C$_{54}$H$_{58}$Sn$_{2}$ (P$\bar{1}$) was studied in PET-OMAD-S+D3(BJ) (machine-learned potential), where its lowest Γ-point phonon frequency excluding acoustic modes (imaginary reported as negative) equals 26.55 cm^-1.